wurtzite zinc oxide in P63mc, #186, zinc divacancy (V_Zn–V_Zn); DFT (r2SCAN) (remark: the host may rearrange around v_Zn–v_Zn(-1)); binding energy Eb (positive = bound) for V_Zn′ + V_Zn^× -> (V_Zn–V_Zn)′ 0.10 eV
rutile germanium dioxide in P42/mnm, #136, substitutional fluorine impurity at the oxygen site paired with a substitutional aluminum impurity at the germanium site (F_O–Al_Ge); DFT (r2SCAN); binding energy Eb (positive = bound) for Al_Ge′ + F_O^• -> (Al_Ge–F_O)^× 0.69 eV
ordered Hf0.5Zr0.5O2 in Pc, #7, substitutional gallium impurity at the hafnium site paired with a substitutional aluminum impurity at the hafnium site (Ga_Hf–Al_Hf), modeled as an ordered alloy; hybrid DFT (HSE06) (remark: the host may rearrange around Al_Hf–Ga_Hf(0); the host may rearrange around Al_Hf(+1); the host may rearrange around Ga_Hf(+1)); binding energy Eb (positive = bound) for Fermi level at the host's own trapped hole's level 1.32 eV
bixbyite indium oxide, indium monovacancy paired with a substitutional fluorine impurity at the oxygen site (V_In–F_O); PBE0; binding energy Eb (positive = bound) for F_O^• + V_In′′′ -> (F_O–V_In)′′ 1.68 eV
beta-gallium oxide, substitutional lithium impurity at the gallium site paired with a substitutional beryllium impurity at the gallium site (Li_Ga–Be_Ga); hybrid DFT (HSE06) (remark: the host may rearrange around Be_Ga–Li_Ga(+1)); binding energy Eb (positive = bound) for Be_Ga^× + Li_Ga^• -> (Be_Ga–Li_Ga)^• 0.67 eV
hexagonal La2O3 in P-3m1, N on O's site next to N on O's site; PBE0 (remark: a level of N_O–N_O may be missing); binding energy Eb (positive = bound) for N_O′ + N_O′ -> (N_O–N_O)′′ -0.14 eV
silicon-I, antimony-vacancy complex (V_Si–Sb_Si); DFT (r2SCAN) (remark: the host may rearrange around v_Si(-2)); binding energy Eb (positive = bound) for Sb_Si^• + V_Si′′ -> (Sb_Si–V_Si)′ 1.72 eV
monoclinic hafnium oxide in P21/c, #14, substitutional yttrium impurity at the hafnium site paired with a substitutional magnesium impurity at the hafnium site (Y_Hf–Mg_Hf); DFT (r2SCAN); binding energy Eb (positive = bound) for Mg_Hf^× + Y_Hf′ -> (Mg_Hf–Y_Hf)′ 0.25 eV; binding energy Eb (positive = bound) for Mg_Hf′′ + Y_Hf′ -> (Mg_Hf–Y_Hf)′′′ -0.30 eV